First-principles data

Task: estimate the PBEsol result for B1 lanthanum phosphide.
Answer: volume of the unit cell (Z = 4) 213.4 Å³ and volume per atom 26.68 Å³

Q: What does LAK give for A15 Nb$_{3}$In?
A: The volume of the unit cell (8 atoms) is 159.4 Å³ and the volume per atom is 19.93 Å³.

Task: estimate the PBEsol result for hexagonal Ga$_{2}$AlN$_{3}$ [No. 186].
Answer: volume of the unit cell (12 atoms) 132.8 Å³

Q: What does r²SCAN+rVV10 give for rhombohedral CsRb$_{2}$Au$_{3}$Sb$_{2}$ [No. 166]?
A: The volume of the unit cell (hexagonal axes, Z = 3) is 794.2 Å³ and the volume per atom is 33.09 Å³.

Q: What does r²SCAN+rVV10 give for monoclinic C$_{6}$H$_{12}$O [No. 7]?
A: The volume of the unit cell is 564.7 Å³ and the number of atoms in the cell is 76.

Task: estimate the r2SCAN result for RhSn [P63/mmc].
Answer: volume of the unit cell 76.15 Å³ and number of formula units Z 2

Q: What does SevenNet-0 (machine-learned potential) give for tetragonal lead titanate [No. 99]?
A: The volume of the unit cell is 71.31 Å³ and the number of formula units Z is 1.

Q: What does LDA give for InGa2Al3Se3S3 [P31m]?
A: The volume of the unit cell (Z = 1) is 276.0 Å³.

Task: estimate the PBEsol result for monoclinic Ni$_{3}$Zn$_{4}$ [No. 12].
Answer: volume of the unit cell 189.6 Å³ and number of formula units Z 2

Q: What does PET-MAD-S 1.6 (machine-learned potential) give for tetragonal silver indium selenide [No. 129]?
A: The volume of the unit cell (8 atoms) is 183.9 Å³ and the volume per atom is 22.98 Å³.

Task: estimate the r²SCAN+U result for orthorhombic Sr$_{3}$CuFe$_{2}$O$_{8}$ [No. 25].
Answer: volume of the unit cell (14 atoms) 170.1 Å³

Q: What does r2SCAN give for Al2HfN3 [P-3m1]?
A: The volume of the unit cell (12 atoms) is 133.4 Å³ and the volume per atom is 11.12 Å³.

Q: What does r²SCAN+rVV10 give for rhombohedral Mg$_{4}$NiAu$_{2}$ [No. 166]?
A: The volume of the unit cell (hexagonal axes) is 373.5 Å³ and the number of formula units Z is 3.

Q: What does LDA give for tetragonal MnAlSn [No. 107]?
A: The volume of the unit cell is 87.31 Å³ and the number of atoms in the cell is 6.

Task: estimate the PBEsol result for rhombohedral KNaCa$_{2}$Br$_{6}$ [No. 146].
Answer: volume of the unit cell (hexagonal axes) 972.1 Å³ and number of atoms in the cell 30

Q: What does PBE give for cubic tin disulfide [No. 227]?
A: The volume of the unit cell (48 atoms) is 1172 Å³.

Q: What does PBEsol give for orthorhombic Fe$_{2}$CoPtNi$_{4}$ [No. 25]?
A: The volume of the unit cell is 90.18 Å³, the number of formula units Z is 1 and the volume per atom is 11.27 Å³.

Task: estimate the r²SCAN+rVV10 result for GaSbO4 [P21/c].
Answer: volume of the unit cell 128.8 Å³ and number of atoms in the cell 12

Task: estimate the HSE06 result for CeFeCoP2 [I-4m2].
Answer: volume of the unit cell 142.3 Å³ and number of atoms in the cell 10

Task: estimate the r2SCAN result for TaCo3 [I4/mmm].
Answer: volume of the unit cell 96.88 Å³, number of atoms in the cell 8 and volume per atom 12.11 Å³

Task: estimate the rSCAN result for tetragonal Sn$_{2}$AlTaO$_{6}$ [No. 123].
Answer: volume of the unit cell 119.5 Å³, number of atoms in the cell 10 and volume per atom 11.95 Å³

Q: What does HSEsol give for trigonal MgMnTeO$_{6}$ [No. 149] (remark: not the ground state)?
A: The volume of the unit cell is 94.38 Å³ and the number of formula units Z is 1.

Task: estimate the r²SCAN+D4 result for triclinic (C$_{4}$H$_{8}$S$_{2}$)(Br$_{2}$) [No. 2].
Answer: volume of the unit cell 210.2 Å³, number of formula units Z 1 and volume per atom 13.14 Å³

Q: What does LDA give for trigonal Zr$_{4}$Al$_{2}$CN [No. 164]?
A: The volume of the unit cell is 129.6 Å³ and the number of atoms in the cell is 8.

Q: What does PBE give for TaTiCo6 [P4/mmm]?
A: The volume of the unit cell (8 atoms) is 95.63 Å³.

Task: estimate the N12 result for Ag2ZnO4 [I41/a].
Answer: volume of the unit cell 323.3 Å³ and number of atoms in the cell 28

Task: estimate the GFN1-xTB (tight binding) result for rhombohedral ordered Si$_{0.5}$Sn$_{0.5}$ [No. 166].
Answer: volume of the unit cell (hexagonal axes) 327.5 Å³ and number of atoms in the cell 12

Task: estimate the PBEsol result for In4GaAs2Sb3 [R3m].
Answer: volume of the unit cell (hexagonal axes, 30 atoms) 923.9 Å³

Q: What does r2SCAN give for rhombohedral Rb$_{2}$Pd(IO$_{3}$)$_{6}$ [No. 148]?
A: The volume of the unit cell (hexagonal axes) is 1299 Å³ and the number of formula units Z is 3.

Task: estimate the r²SCAN+rVV10 result for hexagonal CaAuAs [No. 194].
Answer: volume of the unit cell (Z = 2) 131.9 Å³

Task: estimate the PBEsol result for NbAu [P4/mmm].
Answer: volume of the unit cell (2 atoms) 33.98 Å³ and volume per atom 16.99 Å³

Q: What does r2SCAN give for LiCrTe2 [P-6m2]?
A: The volume of the unit cell (Z = 1) is 96.96 Å³ and the volume per atom is 24.24 Å³.